Formula & Symmetry & System & Method & ΔE relative to the C2 configuration [meV/atom] \\
\hline
KAlSeS & P-1 & ordered, space group P-1, 71% unlike pairs & HSE & -0.940 \\